[r²SCAN] SrTa2O6 (P-31m): unit cell volume (Z = 1) = 129.8 Å³
[rev-vdW-DF2] orthorhombic CoAuCl₃ (Cmc2₁): unit cell volume (20 atoms) = 437.0 Å³, volume per atom = 21.85 Å³